First-principles data

Q: What does r2SCAN+rVV10 give for orthorhombic OsSe₂Cl₁₂ (#43)?
A: The conduction-band effective mass along b is 7.8 m_e and the electron effective mass along the a axis is 9.2 m_e.

Task: estimate the r2SCAN+rVV10 result for monoclinic C₇H₉Cl₂GaN (#12).
Answer: conduction-band effective mass along b 4.7 m_e, CB effective mass me* at 18° from the a* direction 22 m_e and effective electron mass at 18° to the c direction 45 m_e

Q: What does r²SCAN give for YScO2Te (P21/m)?
A: The effective mass of electrons at an angle of 12° to [101̄] is 0.47 m_e, the conduction-band effective mass along b is 1.0 m_e and the effective mass of electrons at an angle of 19° to [101] is 1.1 m_e.

Task: estimate the r2SCAN+U result for tetragonal Mg₃₀NiMnO₃₂ (#123).
Answer: electron effective mass in the ab plane 44 m_e and electron effective mass along c 25 m_e

Task: estimate the r²SCAN result for tetragonal Ba₂OF₂ (#132).
Answer: electron effective mass in the ab plane 0.72 m_e and electron effective mass along c 0.55 m_e

Task: estimate the r2SCAN+rVV10 result for hexagonal C₃H₁₆F₇N (#173).
Answer: electron effective mass in the ab plane 0.77 m_e and electron effective mass along c 0.87 m_e

Q: What does r2SCAN+rVV10 give for C18H14O2S2 (P-1)?
A: The effective mass of electrons (15° from the normal to the a–c plane) is 0.66 m_e, the CB effective mass me* at 6° from the a* direction is 2.9 m_e and the effective electron mass at 12° to the c direction is 11 m_e.

Q: What does r²SCAN give for tetragonal NaBiWMoO₈ (#82)?
A: The electron effective mass in the ab plane is 0.90 m_e.

Q: What does r2SCAN+rVV10 give for triclinic C₁₄H₈Cd₃N₁₀S₆ (#2)?
A: The electron effective mass me* at 14° from a is 19 m_e and the effective mass of electrons (5° from the normal to the a–c plane) is 28 m_e.

Q: What does r2SCAN+rVV10 give for monoclinic RbLaSiTe₄ (#11)?
A: The conduction-band effective mass along b is 0.31 m_e, the electron effective mass me* at 10° from a is 0.64 m_e and the effective electron mass at 10° to the ab-plane normal is 1.8 m_e.

Q: What does r²SCAN give for monoclinic ordered Ba₀.₅Sr₀.₅O₂ (#12)?
A: The electron effective mass me* at 7° from a is 0.30 m_e, the effective electron mass at 7° to the ab-plane normal is 1.6 m_e and the conduction-band effective mass along b is 6.7 m_e.

Task: estimate the r²SCAN result for Cr2S3 (P21/m).
Answer: conduction-band effective mass along b 0.78 m_e, effective mass of electrons at an angle of 18° to [101] 1.9 m_e and effective mass of electrons at an angle of 3° to [101̄] 13 m_e

Q: What does r2SCAN+rVV10 give for orthorhombic CsNa₂LiCl₄ (#63)?
A: The electron effective mass along the a axis is 0.42 m_e, the electron effective mass along c is 0.45 m_e and the conduction-band effective mass along b is 0.45 m_e.

Q: What does r2SCAN+U+rVV10 give for rhombohedral Sn₃VBr₈ (#166)?
A: The electron effective mass in the ab plane is 0.45 m_e and the electron effective mass along c is 43 m_e.

Task: estimate the r²SCAN result for triclinic BiZnO₃ (#2).
Answer: effective mass of electrons at an angle of 10° to [11̄1̄] 1.0 m_e, effective mass of electrons at an angle of 10° to [11̄1] 1.5 m_e and effective mass of electrons at an angle of 6° to [110] 4.0 m_e

Q: What does r²SCAN give for tetragonal double perovskite Ba₂HoTaO₆?
A: The electron effective mass in the ab plane is 0.84 m_e and the electron effective mass along c is 0.50 m_e.

Task: estimate the r2SCAN+rVV10 result for monoclinic RbY₅Se₈ (#12).
Answer: conduction-band effective mass along b 0.28 m_e, effective mass of electrons at an angle of 31° to [101] 1.3 m_e and effective mass of electrons at an angle of 10° to [101̄] 2.4 m_e

Task: estimate the r²SCAN result for Na3Y(BO3)2 (P21/c).
Answer: electron effective mass me* at 20° from a 0.51 m_e, conduction-band effective mass along b 0.59 m_e and effective mass of electrons at an angle of 16° to [101] 0.61 m_e

Task: estimate the r2SCAN+rVV10 result for orthorhombic AgScSnTe₃ (#63).
Answer: conduction-band effective mass along b 0.30 m_e, electron effective mass along the a axis 0.36 m_e and electron effective mass along c 0.37 m_e

Q: What does r2SCAN+U give for orthorhombic Y₃WO₇ (#20)?
A: The electron effective mass along c is 0.76 m_e, the conduction-band effective mass along b is 1.4 m_e and the electron effective mass along the a axis is 1.8 m_e.

Q: What does r²SCAN give for MgGeSiO5 (C2/c)?
A: The me* (⊥ bc) is 0.38 m_e, the electron effective mass along c is 0.40 m_e and the conduction-band effective mass along b is 0.42 m_e.

Q: What does r2SCAN+rVV10 give for tetragonal Tl₂UBr₅Cl (#107)?
A: The electron effective mass in the ab plane is 20 m_e and the electron effective mass along c is 11 m_e.

Task: estimate the r²SCAN result for trigonal YAg₂InO₄ (#164).
Answer: electron effective mass in the ab plane 0.37 m_e and electron effective mass along c 0.54 m_e

Task: estimate the r2SCAN+U result for orthorhombic Mn₃O₂F₄ (#31).
Answer: electron effective mass along c 0.82 m_e, conduction-band effective mass along b 2.0 m_e and electron effective mass along the a axis 2.8 m_e

Task: estimate the r²SCAN result for orthorhombic NbAsO₄ (#52).
Answer: electron effective mass along the a axis 1.2 m_e, electron effective mass along c 1.3 m_e and conduction-band effective mass along b 1.6 m_e

Q: What does r²SCAN give for monoclinic MnInTiSe₃ (#11)?
A: The electron effective mass along the a axis is 0.81 m_e, the conduction-band effective mass along b is 5.5 m_e and the effective electron mass along c* is 12 m_e.

Task: estimate the r2SCAN+rVV10 result for monoclinic C₁₁H₁₄N₂O (#15).
Answer: effective electron mass at 2° to the c direction 1.7 m_e, conduction-band effective mass along b 4.1 m_e and CB effective mass me* at 2° from the a* direction 10 m_e

Q: What does r2SCAN+rVV10 give for rhombohedral CsK₂InBr₆ (#146)?
A: The electron effective mass in the ab plane is 0.95 m_e and the electron effective mass along c is 0.88 m_e.

Q: What does r2SCAN+rVV10 give for monoclinic C₁₆H₁₂B₂Mn₂O₆ (#14)?
A: The conduction-band effective mass along b is 11 m_e, the effective electron mass along c* is 12 m_e and the electron effective mass along the a axis is 25 m_e.

Task: estimate the r²SCAN result for Rb3LiCd2H8 (P-3m1).
Answer: electron effective mass in the ab plane 0.59 m_e and electron effective mass along c 0.48 m_e

Q: What does r2SCAN+rVV10 give for hexagonal RaCdOSe (#186)?
A: The electron effective mass in the ab plane is 0.17 m_e and the electron effective mass along c is 0.34 m_e.

Q: What does r2SCAN+rVV10 give for monoclinic C₄S₆ (#14)?
A: The electron effective mass along c is 1.3 m_e, the conduction-band effective mass along b is 2.5 m_e and the me* (⊥ bc) is 4.2 m_e.